DFT results

InAlN2 [Pmc21], electrons
functional: r2SCAN+SOC
Seebeck coefficient at 300 K (doping 1e+18 per cm³): -290 μV/K
Seebeck coefficient at 300 K (doping 1e+19 per cm³): -119 μV/K
Seebeck coefficient at 300 K (doping 1e+20 per cm³): -32 μV/K

CaP4Sr2 [Fdd2], holes
functional: r2SCAN+SOC
remark: The undoped crystal's own electrons and holes change the coefficient by 10 μV/K or more up to 10¹⁸ per cm³ at 900 K, and the second set's often at heavier doping and lower temperature too. Those values hang on the gap, and on giving electrons and holes the same relaxation time. r2SCAN usually makes a gap too narrow. HSE06 gives these bands a gap of 1.50 eV
Seebeck coefficient at 300 K (doping 1e+18 per cm³): 670 μV/K
Seebeck coefficient at 300 K (doping 1e+19 per cm³): 472 μV/K
Seebeck coefficient at 300 K (doping 1e+20 per cm³): 276 μV/K
Seebeck coefficient at 300 K (doping 1e+21 per cm³): 93 μV/K

Y2SiO5 [Pnma], holes
functional: r2SCAN+SOC
Seebeck coefficient at 300 K (doping 1e+18 per cm³): 754 μV/K
Seebeck coefficient at 300 K (doping 1e+19 per cm³): 556 μV/K
Seebeck coefficient at 300 K (doping 1e+20 per cm³): 358 μV/K
Seebeck coefficient at 300 K (doping 1e+21 per cm³): 165 μV/K

Se3Si2Te [Cm], holes
functional: r2SCAN+SOC
Seebeck coefficient at 300 K (doping 1e+18 per cm³): 619 μV/K
Seebeck coefficient at 300 K (doping 1e+19 per cm³): 422 μV/K
Seebeck coefficient at 300 K (doping 1e+20 per cm³): 231 μV/K
Seebeck coefficient at 300 K (doping 1e+21 per cm³): 73 μV/K

Rb2S3 (rubidium trisulfide) [Cmc21], holes
functional: HSE06+SOC
Seebeck coefficient at 300 K (doping 1e+18 per cm³): 697 μV/K
Seebeck coefficient at 300 K (doping 1e+19 per cm³): 499 μV/K
Seebeck coefficient at 300 K (doping 1e+20 per cm³): 302 μV/K
Seebeck coefficient at 300 K (doping 1e+21 per cm³): 110 μV/K

BaBi2O4 [R-3m], holes
functional: r2SCAN+SOC
Seebeck coefficient at 300 K (doping 1e+18 per cm³): 670 μV/K
Seebeck coefficient at 300 K (doping 1e+19 per cm³): 472 μV/K
Seebeck coefficient at 300 K (doping 1e+20 per cm³): 275 μV/K
Seebeck coefficient at 300 K (doping 1e+21 per cm³): 93 μV/K

La2MgO4 [Cmce], electrons
functional: r2SCAN+SOC
Seebeck coefficient at 300 K (doping 1e+18 per cm³): -507 μV/K
Seebeck coefficient at 300 K (doping 1e+19 per cm³): -310 μV/K
Seebeck coefficient at 300 K (doping 1e+20 per cm³): -131 μV/K
Seebeck coefficient at 300 K (doping 1e+21 per cm³): -30 μV/K

CaC4O4 [I41/amd], holes
functional: HSE06+SOC
remark: The holes are so heavy that they may hop rather than move in bands, which the calculation assumes
Seebeck coefficient at 300 K (doping 1e+18 per cm³): 783 μV/K
Seebeck coefficient at 300 K (doping 1e+19 per cm³): 585 μV/K
Seebeck coefficient at 300 K (doping 1e+20 per cm³): 386 μV/K
Seebeck coefficient at 300 K (doping 1e+21 per cm³): 189 μV/K

As4GeTe7 [P-3m1], holes
functional: r2SCAN+SOC
remark: The undoped crystal's own electrons and holes change the coefficient by 10 μV/K or more up to 10¹⁸ per cm³ at 300 K, up to 10¹⁹ at 600 K and up to 10²⁰ at 900 K, and the second set's often at heavier doping and lower temperature too. Those values, of which some even have their sign reversed, hang on the gap, and on giving electrons and holes the same relaxation time. r2SCAN usually makes a gap too narrow
Seebeck coefficient at 300 K (doping 1e+18 per cm³): 323 μV/K
Seebeck coefficient at 300 K (doping 1e+19 per cm³): 250 μV/K
Seebeck coefficient at 300 K (doping 1e+20 per cm³): 104 μV/K

Mg(IO3)2 (magnesium iodate) [P21], holes
functional: r2SCAN+SOC
remark: The holes are so heavy that they may hop rather than move in bands, which the calculation assumes
Seebeck coefficient at 300 K (doping 1e+18 per cm³): 729 μV/K
Seebeck coefficient at 300 K (doping 1e+19 per cm³): 530 μV/K
Seebeck coefficient at 300 K (doping 1e+20 per cm³): 334 μV/K
Seebeck coefficient at 300 K (doping 1e+21 per cm³): 155 μV/K

Ga2Th [I41/amd], electrons
functional: HSE06+SOC
Seebeck coefficient at 300 K (doping 1e+18 per cm³): -4 μV/K
Seebeck coefficient at 300 K (doping 1e+19 per cm³): -40 μV/K
Seebeck coefficient at 300 K (doping 1e+20 per cm³): -139 μV/K
Seebeck coefficient at 300 K (doping 1e+21 per cm³): -61 μV/K

Tm2Si2O7 [C2/m], electrons
functional: HSE06
Seebeck coefficient at 300 K (doping 1e+18 per cm³): -401 μV/K
Seebeck coefficient at 300 K (doping 1e+19 per cm³): -210 μV/K
Seebeck coefficient at 300 K (doping 1e+20 per cm³): -67 μV/K

Ba2S2SnTe2 [P21/m], electrons
functional: r2SCAN+SOC
remark: The undoped crystal's own electrons and holes change the coefficient by 10 μV/K or more up to 10¹⁸ per cm³ at 900 K, and the second set's often at heavier doping and lower temperature too. Those values hang on the gap, and on giving electrons and holes the same relaxation time. r2SCAN usually makes a gap too narrow. HSE06 gives these bands a gap of 1.30 eV
Seebeck coefficient at 300 K (doping 1e+18 per cm³): -422 μV/K
Seebeck coefficient at 300 K (doping 1e+19 per cm³): -231 μV/K
Seebeck coefficient at 300 K (doping 1e+20 per cm³): -83 μV/K
Seebeck coefficient at 300 K (doping 1e+21 per cm³): -34 μV/K

anti-PbCl2-type cesium sulfide, holes
functional: r2SCAN+SOC
Seebeck coefficient at 300 K (doping 1e+18 per cm³): 666 μV/K
Seebeck coefficient at 300 K (doping 1e+19 per cm³): 468 μV/K
Seebeck coefficient at 300 K (doping 1e+20 per cm³): 277 μV/K
Seebeck coefficient at 300 K (doping 1e+21 per cm³): 117 μV/K

In2Ti2O7 [C2/m], holes
functional: HSE06+SOC
Seebeck coefficient at 300 K (doping 1e+18 per cm³): 762 μV/K
Seebeck coefficient at 300 K (doping 1e+19 per cm³): 564 μV/K
Seebeck coefficient at 300 K (doping 1e+20 per cm³): 367 μV/K
Seebeck coefficient at 300 K (doping 1e+21 per cm³): 177 μV/K

alpha-germanium telluride, electrons
functional: r2SCAN+SOC
remark: The undoped crystal's own electrons and holes change the coefficient by 10 μV/K or more up to 10¹⁸ per cm³ at 600 K and up to 10¹⁹ at 900 K, and the second set's often at heavier doping and lower temperature too. Those values hang on the gap, and on giving electrons and holes the same relaxation time. r2SCAN usually makes a gap too narrow. HSE06 gives these bands a gap of 0.61 eV
Seebeck coefficient at 300 K (doping 1e+18 per cm³): -406 μV/K
Seebeck coefficient at 300 K (doping 1e+19 per cm³): -217 μV/K
Seebeck coefficient at 300 K (doping 1e+20 per cm³): -100 μV/K
Seebeck coefficient at 300 K (doping 1e+21 per cm³): -70 μV/K

KInBr3 [P-3], holes
functional: r2SCAN+SOC
Seebeck coefficient at 300 K (doping 1e+18 per cm³): 627 μV/K
Seebeck coefficient at 300 K (doping 1e+19 per cm³): 429 μV/K
Seebeck coefficient at 300 K (doping 1e+20 per cm³): 233 μV/K
Seebeck coefficient at 300 K (doping 1e+21 per cm³): 64 μV/K

ZnGa2Te4 (zinc gallium telluride) [P-42m], holes
functional: r2SCAN+SOC
remark: The undoped crystal's own electrons and holes change the coefficient by 10 μV/K or more up to 10¹⁸ per cm³ at 900 K, and the second set's often at heavier doping and lower temperature too. Those values hang on the gap, and on giving electrons and holes the same relaxation time. r2SCAN usually makes a gap too narrow. HSE06 gives these bands a gap of 1.08 eV
Seebeck coefficient at 300 K (doping 1e+18 per cm³): 461 μV/K
Seebeck coefficient at 300 K (doping 1e+19 per cm³): 276 μV/K
Seebeck coefficient at 300 K (doping 1e+20 per cm³): 128 μV/K
Seebeck coefficient at 300 K (doping 1e+21 per cm³): 40 μV/K

Se2Sr3Te [P-3m1], electrons
functional: HSE06+SOC
Seebeck coefficient at 300 K (doping 1e+18 per cm³): -484 μV/K
Seebeck coefficient at 300 K (doping 1e+19 per cm³): -289 μV/K
Seebeck coefficient at 300 K (doping 1e+20 per cm³): -116 μV/K
Seebeck coefficient at 300 K (doping 1e+21 per cm³): -30 μV/K

CuF6Nb [Fm-3m], electrons
functional: HSE06+SOC
remark: The electrons are so heavy that they may hop rather than move in bands, which the calculation assumes
Seebeck coefficient at 300 K (doping 1e+18 per cm³): -826 μV/K
Seebeck coefficient at 300 K (doping 1e+19 per cm³): -627 μV/K
Seebeck coefficient at 300 K (doping 1e+20 per cm³): -429 μV/K
Seebeck coefficient at 300 K (doping 1e+21 per cm³): -233 μV/K

Li2O6PV [Pna21], holes
functional: HSE06+SOC
remark: The holes are so heavy that they may hop rather than move in bands, which the calculation assumes
Seebeck coefficient at 300 K (doping 1e+18 per cm³): 753 μV/K
Seebeck coefficient at 300 K (doping 1e+19 per cm³): 554 μV/K
Seebeck coefficient at 300 K (doping 1e+20 per cm³): 357 μV/K
Seebeck coefficient at 300 K (doping 1e+21 per cm³): 164 μV/K

Ba3Ge2N2 [P21/m], electrons
functional: r2SCAN+SOC
remark: The undoped crystal's own electrons and holes change the coefficient by 10 μV/K or more up to 10²¹ per cm³ at 300 K, up to 10²¹ at 600 K and up to 10²¹ at 900 K, and the second set's often at heavier doping and lower temperature too. Those values hang on the overlap, and on giving electrons and holes the same relaxation time. r2SCAN can close a real gap. HSE06 gives these bands no gap
Seebeck coefficient at 300 K (doping 1e+18 per cm³): -6 μV/K
Seebeck coefficient at 300 K (doping 1e+19 per cm³): -6 μV/K
Seebeck coefficient at 300 K (doping 1e+20 per cm³): -6 μV/K
Seebeck coefficient at 300 K (doping 1e+21 per cm³): -4 μV/K

Ag5AuF6 [C2/m], holes
functional: r2SCAN+SOC
remark: The undoped crystal's own electrons and holes change the coefficient by 10 μV/K or more up to 10¹⁸ per cm³ at 600 K and up to 10²⁰ at 900 K, and the second set's often at heavier doping and lower temperature too. Those values, of which some even have their sign reversed, hang on the gap, and on giving electrons and holes the same relaxation time. r2SCAN usually makes a gap too narrow. HSE06 gives these bands a gap of 1.76 eV
Seebeck coefficient at 300 K (doping 1e+18 per cm³): 662 μV/K
Seebeck coefficient at 300 K (doping 1e+19 per cm³): 464 μV/K
Seebeck coefficient at 300 K (doping 1e+20 per cm³): 274 μV/K
Seebeck coefficient at 300 K (doping 1e+21 per cm³): 121 μV/K

Pb3ZrTi2O9 [Cm], holes
functional: HSE06+SOC
Seebeck coefficient at 300 K (doping 1e+18 per cm³): 494 μV/K
Seebeck coefficient at 300 K (doping 1e+19 per cm³): 297 μV/K
Seebeck coefficient at 300 K (doping 1e+20 per cm³): 120 μV/K
Seebeck coefficient at 300 K (doping 1e+21 per cm³): 26 μV/K

BaAl2Si3O4N4 [Cmc21], holes
functional: HSE06+SOC
Seebeck coefficient at 300 K (doping 1e+18 per cm³): 676 μV/K
Seebeck coefficient at 300 K (doping 1e+19 per cm³): 478 μV/K
Seebeck coefficient at 300 K (doping 1e+20 per cm³): 280 μV/K
Seebeck coefficient at 300 K (doping 1e+21 per cm³): 94 μV/K

scheelite-type sodium perrhenate, electrons
functional: HSE06+SOC
Seebeck coefficient at 300 K (doping 1e+18 per cm³): -642 μV/K
Seebeck coefficient at 300 K (doping 1e+19 per cm³): -444 μV/K
Seebeck coefficient at 300 K (doping 1e+20 per cm³): -249 μV/K
Seebeck coefficient at 300 K (doping 1e+21 per cm³): -81 μV/K

CaNb2F12 [C2], holes
functional: r2SCAN+SOC
remark: The holes are so heavy that they may hop rather than move in bands, which the calculation assumes
Seebeck coefficient at 300 K (doping 1e+18 per cm³): 867 μV/K
Seebeck coefficient at 300 K (doping 1e+19 per cm³): 669 μV/K
Seebeck coefficient at 300 K (doping 1e+20 per cm³): 470 μV/K
Seebeck coefficient at 300 K (doping 1e+21 per cm³): 274 μV/K

CaYCuSe3 [Cmcm], holes
functional: r2SCAN+SOC
Seebeck coefficient at 300 K (doping 1e+18 per cm³): 486 μV/K
Seebeck coefficient at 300 K (doping 1e+19 per cm³): 294 μV/K
Seebeck coefficient at 300 K (doping 1e+20 per cm³): 141 μV/K
Seebeck coefficient at 300 K (doping 1e+21 per cm³): 50 μV/K

BiSe3Si [R-3], electrons
functional: HSE06+SOC
Seebeck coefficient at 300 K (doping 1e+18 per cm³): -310 μV/K
Seebeck coefficient at 300 K (doping 1e+19 per cm³): -139 μV/K
Seebeck coefficient at 300 K (doping 1e+20 per cm³): -53 μV/K
Seebeck coefficient at 300 K (doping 1e+21 per cm³): -41 μV/K

Ca2N2Sr [P-3m1], holes
functional: HSE06+SOC
Seebeck coefficient at 300 K (doping 1e+18 per cm³): 666 μV/K
Seebeck coefficient at 300 K (doping 1e+19 per cm³): 468 μV/K
Seebeck coefficient at 300 K (doping 1e+20 per cm³): 274 μV/K
Seebeck coefficient at 300 K (doping 1e+21 per cm³): 109 μV/K

Ti3Sn2O10 [Cmm2], electrons
functional: HSE06+SOC
Seebeck coefficient at 300 K (doping 1e+18 per cm³): -504 μV/K
Seebeck coefficient at 300 K (doping 1e+19 per cm³): -308 μV/K
Seebeck coefficient at 300 K (doping 1e+20 per cm³): -132 μV/K
Seebeck coefficient at 300 K (doping 1e+21 per cm³): -43 μV/K

AlNOZn [Pmc21], holes
functional: r2SCAN+SOC
Seebeck coefficient at 300 K (doping 1e+18 per cm³): 626 μV/K
Seebeck coefficient at 300 K (doping 1e+19 per cm³): 428 μV/K
Seebeck coefficient at 300 K (doping 1e+20 per cm³): 233 μV/K
Seebeck coefficient at 300 K (doping 1e+21 per cm³): 65 μV/K